Computed values

According to r2SCAN meta-GGA, Y3NiRu (Pmmn) has a states at the Fermi level of 0.78 per eV per atom.
At the r2SCAN meta-GGA level, Sr₄MgNb₃O₁₂ (Im3̄m, No. 229) shows a states at the Fermi level of 0.27 per eV per atom.
At the r2SCAN meta-GGA level, IrPd₇Pt₄ (P3̄m1, No. 164) shows a states at the Fermi level of 1.54 per eV per atom.
At the r2SCAN meta-GGA level, LaCoNi2Ga4 (R-3m) shows a states at the Fermi level of 0.48 per eV per atom.